Calculated properties

r2SCAN with HSE06 band edges predicts that an oxygen vacancy in YOF (space group Pnma) (growth conditions giving the lowest defect formation energy) has a formation energy at the VBM for charge state +2 of -7.30 eV, a formation energy at the VBM for charge state +1 of -3.69 eV, a formation energy at the VBM for charge state 0 of 0.71 eV and a formation energy at the VBM for charge state -1 of 6.70 eV.

r2SCAN+rVV10 with HSE06 band edges gives a strontium vacancy in B1 SrSe (growth conditions giving the lowest defect formation energy) a formation energy at the VBM for charge state +2 of 2.24 eV, a formation energy at the VBM for charge state -1 of 3.28 eV and a formation energy at the VBM for charge state -2 of 4.27 eV.